[r2SCAN shifted to the HSE06 gap] Pb2OClF [Cmme]: lowest photon energy with direct absorption coefficient α_dir ≥ 1 μm⁻¹ = 3.70 eV, calculated excess of the optical onset over the energy gap = 0.14 eV, lowest photon energy with direct absorption coefficient α_dir ≥ 10 μm⁻¹ = 4.68 eV, direct-transition absorption coefficient α(589 nm) = 0.00 per μm, theoretical maximum power conversion efficiency of a 0.5 μm thick solar cell from direct absorption = 0.5 %
[r2SCAN shifted to the HSE06 gap] Rb₂KF₃ [Immm]: lowest photon energy with direct absorption coefficient α_dir ≥ 1 μm⁻¹ = 7.89 eV, calculated excess of the optical onset over the energy gap = 0.10 eV, lowest photon energy with direct absorption coefficient α_dir ≥ 10 μm⁻¹ = 8.78 eV, direct-transition absorption coefficient α(589 nm) = 0.00 per μm, theoretical maximum power conversion efficiency of a 0.5 μm thick solar cell from direct absorption = 0.0 %
[r2SCAN+U shifted to the HSE06 gap] CrF₃ [R3̄c]: lowest photon energy with direct absorption coefficient α_dir ≥ 1 μm⁻¹ = 5.45 eV, calculated excess of the optical onset over the energy gap = 0.14 eV, lowest photon energy with direct absorption coefficient α_dir ≥ 10 μm⁻¹ = 6.84 eV, direct-transition absorption coefficient α(589 nm) = 0.00 per μm, theoretical maximum power conversion efficiency of a 0.5 μm thick solar cell from direct absorption = 0.0 %
[r2SCAN shifted to the HSE06 gap] SrZrWO₆ [P3̄1c]: lowest photon energy with direct absorption coefficient α_dir ≥ 1 μm⁻¹ = 5.20 eV, calculated excess of the optical onset over the energy gap = 0.13 eV, lowest photon energy with direct absorption coefficient α_dir ≥ 10 μm⁻¹ = 5.31 eV, direct-transition absorption coefficient α(589 nm) = 0.00 per μm, theoretical maximum power conversion efficiency of a 0.5 μm thick solar cell from direct absorption = 0.0 %
[r2SCAN shifted to the HSE06 gap] Y₃AgGeS₇ [P6₃]: lowest photon energy with direct absorption coefficient α_dir ≥ 1 μm⁻¹ = 3.25 eV, calculated excess of the optical onset over the energy gap = 0.30 eV, lowest photon energy with direct absorption coefficient α_dir ≥ 10 μm⁻¹ = 3.68 eV, direct-transition absorption coefficient α(589 nm) = 0.00 per μm, theoretical maximum power conversion efficiency of a 0.5 μm thick solar cell from direct absorption = 2.4 %
[r2SCAN shifted to the HSE06 gap] TlPaNpO₆ [Imma]: lowest photon energy with direct absorption coefficient α_dir ≥ 1 μm⁻¹ = 4.36 eV, calculated excess of the optical onset over the energy gap = 0.65 eV, lowest photon energy with direct absorption coefficient α_dir ≥ 10 μm⁻¹ = 4.43 eV, direct-transition absorption coefficient α(589 nm) = 0.00 per μm, theoretical maximum power conversion efficiency of a 0.5 μm thick solar cell from direct absorption = 0.0 %
[r2SCAN+rVV10 shifted to the HSE06 gap] Rb₄GaBr₅ [I4]: lowest photon energy with direct absorption coefficient α_dir ≥ 1 μm⁻¹ = 4.40 eV, calculated excess of the optical onset over the energy gap = 0.02 eV, lowest photon energy with direct absorption coefficient α_dir ≥ 10 μm⁻¹ = 4.40 eV, direct-transition absorption coefficient α(589 nm) = 0.00 per μm, theoretical maximum power conversion efficiency of a 0.5 μm thick solar cell from direct absorption = 0.0 %
[r2SCAN shifted to the HSE06 gap] Ba2RhNbO6 [P63/mmc]: lowest photon energy with direct absorption coefficient α_dir ≥ 1 μm⁻¹ = 3.29 eV, calculated excess of the optical onset over the energy gap = 0.27 eV, lowest photon energy with direct absorption coefficient α_dir ≥ 10 μm⁻¹ = 3.41 eV, direct-transition absorption coefficient α(589 nm) = 0.00 per μm, theoretical maximum power conversion efficiency of a 0.5 μm thick solar cell from direct absorption = 2.4 %